Simulation summary

Fe₂O₂(TeO₃) (space group P1̄) by r²SCAN+U -> cell volume (16 atoms) 213.0 Å³
Hf4MoWPb2 (space group P4/mmm) by r2SCAN -> cell volume (8 atoms) 162.6 Å³
HfZnBi (space group I4/mmm) by r²SCAN+D3(BJ)+SOC -> cell volume 262.9 Å³, number of atoms in the cell 12
AgGaSeTe (space group Cm) by LDA -> cell volume 174.1 Å³, number of atoms in the cell 8
mercury(II) chloride (HgCl₂) (space group Pnnm) by r2SCAN -> cell volume (6 atoms) 170.5 Å³, volume per atom 28.42 Å³
titanium orthosilicate (TiSiO₄) (space group Pmmm) by LDA+U -> cell volume 108.9 Å³, number of formula units Z 2
Ni₃Cu₃Te (space group Amm2) by r2SCAN -> cell volume (Z = 4) 395.4 Å³
potassium amide (KNH₂) (space group P2₁/m) by HSE06+D3 -> cell volume 99.28 Å³, number of formula units Z 2
hcp yttrium by r2SCAN -> cell volume (2 atoms) 66.88 Å³
Na₃FeAs₂ (space group Ibam) by r2SCAN -> cell volume (Z = 4) 551.3 Å³
PrSi2 (space group I41/amd) by r2SCAN -> cell volume (Z = 4) 254.0 Å³, volume per atom 21.17 Å³
Bi₃Nb₁₂WO₃₆ (space group P1) by r2SCAN -> cell volume 670.8 Å³, number of atoms in the cell 52